At the a thermal average over PBEsol's bands (fitted to HSE06's) level, AlNaK2As2 (Ibam, #72) shows an electron conductivity effective mass of 0.19 m₀.